Computed values

Rb2MgI3Cl (space group Immm); DFT-HSE06; computed energy band gap: 4.19 eV
CeRhAs (space group Pnma); DFT-HSE06; computed energy band gap: 0.00 eV
ScAuCd (space group P4/mmm); LAK; computed energy band gap: 0.00 eV
PdAuSn6Sb2 (space group C2); DFT-HSE06; computed energy band gap: 0.00 eV